Computed values

According to r²SCAN, Ni61Au22B17 glass (at.%) (remark: a learned potential made the glass; the alloy has partly unmixed; this method failed its lab check) has a total thermal conductivity at 300 K of 8.81 W/(m K), an electronic thermal conductivity at 300 K of 8.25 W/(m K) and a vibrational thermal conductivity at 300 K of 0.56 W/(m K).
At the r²SCAN level, sigma-phase Nb2Al (remark: metallic, and in good metals electrons carry most of the heat) shows a bulk over shear modulus of 1.87, a longitudinal sound speed of 6.44 km/s, a transverse sound speed of 3.60 km/s, a mean sound speed of 4.01 km/s, a Debye temperature of 463 K and a minimum lattice thermal conductivity of 1.1 W/(m K).
At the r²SCAN+rVV10 level, tetragonal Ca5AsS4 in I4/m shows a largest atomic moment of 0.43 μB, a magnetisation of 0.05 T, a size of the spin polarisation at Fermi level of 89 % and a lead of parallel spins over the best other order of 9 meV per magnetic atom.
At the r²SCAN+rVV10 level, monoclinic Ni2PtSn4 in C2/m shows a formation energy of -0.3 eV per atom.
At the HSE06 level, triclinic Si4AsN3O2 in P1 (P1 chemical order, 42% hetero-pairs) shows an energy relative to the P1 order with 54% unlike pairs of -23.45 meV/atom.
According to r²SCAN+U, tetragonal LaNiO3 in I4/mcm has a plasma frequency of 2.95 eV, a rms Fermi velocity of 5.70 ×10⁵ m/s, a resistivity times mean free path of 33.7 ×10⁻¹⁶ Ω m², a lowest plasma frequency of 2.83 eV, a highest plasma frequency of 3.18 eV and a resistivity times mean free path along best axis of 28.9 ×10⁻¹⁶ Ω m².
According to r²SCAN+rVV10, monoclinic MnGeS3 in P21/c has a largest spin moment within a sphere of 4.20 μB and a best other order less best altermagnet of -31 meV per magnetic atom.
At the r²SCAN level, tetragonal BaSr2GaO4F in I4/mcm shows a bulk over shear modulus of 1.65, a longitudinal sound speed of 5.54 km/s, a transverse sound speed of 3.21 km/s, a mean sound speed of 3.56 km/s, a Debye temperature of 429 K and a minimum lattice thermal conductivity of 1.1 W/(m K).